Computed values

According to DFT-PBE, FeNi [R-3m] has a unit cell volume (hexagonal axes, Z = 3) of 68.29 Å³ and a volume per atom of 11.38 Å³.
According to DFT-PBEsol, CoAg [P63/mmc] has a unit cell volume of 54.97 Å³ and a number of formula units Z of 2.
According to DFT-r2SCAN, Mg2RuIn3 [R-3m] has a volume of the conventional unit cell (hexagonal axes) of 377.6 Å³ and a number of atoms in the cell of 18.
According to PET-MAD-S 1.6 (machine-learned potential), SnGeSeTe [Pmmm] has a unit cell volume (8 atoms) of 219.3 Å³.
According to r2SCAN+rVV10, TlLaTe2 [R-3m] has a unit cell volume (hexagonal axes) of 449.9 Å³, a number of atoms in the cell of 12 and a volume per atom of 37.49 Å³.
According to DFT-r2SCAN, SmYV2O6 [P21/m] has a unit cell volume of 228.0 Å³ and a number of atoms in the cell of 20.
According to r2SCAN+rVV10, CrGeOS [Imm2] has a unit cell volume (Z = 2) of 134.9 Å³.
According to PET-OMat-S+D3(BJ) (machine-learned potential), C5H5NSe3 [P-1] has a conventional cell volume (28 atoms) of 365.2 Å³.
At the DFT-r2SCAN level, Ga2AlV3O12 [P-1] shows a unit cell volume (36 atoms) of 344.9 Å³ and a volume per atom of 9.580 Å³.
According to DFT-PBEsol, InScGe2O7 [C2] has a cell volume V of 279.7 Å³ and a number of formula units Z of 2.
At the SevenNet-l3i5+D3(BJ) (machine-learned potential) level, antimony sulfide [P21/m] shows a volume of the unit cell of 241.7 Å³, a number of atoms in the cell of 10 and a volume per atom of 24.17 Å³.
According to DFT-r2SCAN, PZT 25/75 [I4mm] has a unit cell volume of 536.8 Å³, a number of atoms in the cell of 40 and a volume per atom of 13.42 Å³.
At the PET-OMAD-S+D3(BJ) (machine-learned potential) level, CaAsS3 [R-3] shows a volume of the unit cell (hexagonal axes) of 676.2 Å³ and a number of formula units Z of 6.
At the r2SCAN+U level, MnCr2TeO8 [Cmmm] shows a cell volume V of 243.6 Å³ and a number of formula units Z of 2.
According to r2SCAN+U, BiMn2O2(PO4) [Pnma] has a volume of the unit cell (Z = 4) of 528.4 Å³.
According to DFT-r2SCAN, disodium oxide [Fm-3m] has a volume of the unit cell (12 atoms) of 165.1 Å³ and a volume per atom of 13.76 Å³.
According to DFT-PBE, Mn3SnN [R-3m] has a unit cell volume (hexagonal axes) of 189.0 Å³ and a number of atoms in the cell of 15.
According to DFT-r2SCAN, Ti6Al3C2N [Cm] has a conventional cell volume (Z = 2) of 326.1 Å³ and a volume per atom of 13.59 Å³.
At the MACE-MPA-0 (machine-learned potential) level, Ni12Zn3Ge [Im-3m] shows a unit cell volume of 365.9 Å³, a number of atoms in the cell of 32 and a volume per atom of 11.43 Å³.
At the DFT-PBE level, CoCuAl2 [P4/mmm] shows a unit cell volume of 49.99 Å³, a number of atoms in the cell of 4 and a volume per atom of 12.50 Å³.
According to SevenNet-l3i5 (machine-learned potential), YCuS2 [C2/m] has a unit-cell volume (Z = 4) of 330.8 Å³.
At the r2SCAN+rVV10 level, Tl2Pb2ZrTe5 [P41] shows a unit cell volume of 1338 Å³, a number of atoms in the cell of 40 and a volume per atom of 33.44 Å³.
At the PET-OMat-S (machine-learned potential) level, HfMoN2 [P-6m2] shows a volume of the conventional unit cell of 42.99 Å³, a number of atoms in the cell of 4 and a volume per atom of 10.75 Å³.
At the PET-OMat-S (machine-learned potential) level, LaBi2FeO6 [R3] shows a volume of the conventional unit cell (hexagonal axes) of 461.4 Å³ and a number of atoms in the cell of 30.